## Ga$_4$InAlCu$_2$La$_2$ (Pmm2), -1.5% biaxial strain in the (100) plane
WC+SOC results
electronic density of states near the Fermi level (within about 0.2 eV): 0.290 states/eV per atom

## HfTi$_3$C$_2$N$_2$ (Cmmm), on the lattice of Ti3NbC2N2
PBEsol results
electronic density of states near the Fermi level (within about 0.2 eV): 0.305 states/eV per atom

## MnFe (Pm$\bar{3}$m)
PBEsol+SOC results
electronic density of states near the Fermi level (within about 0.2 eV): 1.226 states/eV per atom
maximum magnitude of the site-projected orbital moment: 0.041 μB

## Hf2S3 (C2/m)
r2SCAN results
electronic density of states near the Fermi level (within about 0.2 eV): 0.400 states/eV per atom
G$_{Hill}$: 54.89 GPa
VRH-averaged elastic modulus E: 137.1 GPa
Voigt-Reuss-Hill Poisson ratio ν$_{VRH}$: 0.249
aggregate compressional wave velocity V$_P$: 4.644 km s⁻¹
polycrystalline transverse sound velocity: 2.686 km s⁻¹

## ZnRuTi$_2$ (P4/mmm), +2% uniaxial strain along [001]
SCAN results
electronic density of states near the Fermi level (within about 0.2 eV): 0.393 states/eV per atom
average Fermi velocity: 3.136 10⁵ m/s

## (100) PtIr$_3$ surface (I4/mmm), 3.8 Å film
r2SCAN results
electronic density of states near the Fermi level (within about 0.2 eV): 1.747 states/eV per atom

## CuMn$_5$Ge$_2$ (Amm2), -3% uniaxial strain along [010]
PBEsol results
electronic density of states near the Fermi level (within about 0.2 eV): 0.877 states/eV per atom
spin polarization P close to the Fermi level: 34.36 %
maximum spin magnetic moment on a single atom: 1.893 μB
energy difference ΔE with respect to the unstrained lattice: 8.330 meV/atom
uniaxial stress σ (positive in tension): -7.673 GPa

## InSe (I4/mmm)
r2SCAN+D3(BJ) results
electronic density of states near the Fermi level (within about 0.2 eV): 0.063 states/eV per atom
total energy with respect to the R3m structure: 46.78 meV/atom

## 1T-NbSe$_2$
BEEF-vdW results
electronic density of states near the Fermi level (within about 0.2 eV): 0.640 states/eV per atom
average Fermi velocity: 4.266 10⁵ m/s

## Al$_4$Cr$_3$ (I4/mmm), -1.6% biaxial strain in the (001) plane
LDA results
electronic density of states near the Fermi level (within about 0.2 eV): 0.541 states/eV per atom
spin polarization P close to the Fermi level: -6.87 %
maximum spin magnetic moment on a single atom: 1.577 μB

## (101) SnBa$_4$P surface (P4/mmm), 13.7 Å film
PBEsol results
electronic density of states near the Fermi level (within about 0.2 eV): 0.664 states/eV per atom

## (11$\bar{2}$0) Al$_2$AgPtTi$_2$ surface (P$\bar{6}$m2), 6.6 Å film
HSE03 results
electronic density of states near the Fermi level (within about 0.2 eV): 0.763 states/eV per atom

## ScTiIrGa (P4mm)
OFR2 results
electronic density of states near the Fermi level (within about 0.2 eV): 0.880 states/eV per atom
average Fermi velocity: 2.351 10⁵ m/s

## Au$_2$RhSc (P4/mmm), -1.5% uniaxial strain along [110]
MS2 results
electronic density of states near the Fermi level (within about 0.2 eV): 0.128 states/eV per atom
energy difference ΔE with respect to the unstrained lattice: 1.906 meV/atom
uniaxial stress σ (positive in tension): -2.813 GPa

## SnNi$_2$Te$_2$, nanosheet, two layers, turned 180°, Te over Ni
rev-vdW-DF2 results
electronic density of states near the Fermi level (within about 0.2 eV): 0.574 states/eV per atom

## PdFe$_2$ (P$\bar{3}$m1), on the lattice of Fe2Ni
r2SCAN results
electronic density of states near the Fermi level (within about 0.2 eV): 0.827 states/eV per atom
spin polarization P close to the Fermi level: -72.22 %
maximum spin magnetic moment on a single atom: 3.077 μB